DFT results

We ran full matrix elements in PBEsol, on HSE06's bands on RbAuTe2 (P4/mbm) and found that its mobility of electrons from a full-matrix-element calculation is 14 cm² V⁻¹ s⁻¹.